DFT results

formula; space group; theory; result
L12 Zr3Al; -; PET-OMAD-S (machine-learned potential); "volume of the conventional unit cell 81.04 Å³; number of formula units Z 1"
Mn3Ga; P63/mmc; DFT-LDA; "volume of the conventional unit cell 87.26 Å³; number of atoms in the cell 8; volume per atom 10.91 Å³"
D03 TaW3; -; SevenNet-0 (machine-learned potential); volume of the conventional unit cell (Z = 4) 265.6 Å³
Hg4AgPd4; I4/mmm; r2SCAN meta-GGA; "volume of the conventional unit cell 322.6 Å³; number of formula units Z 2"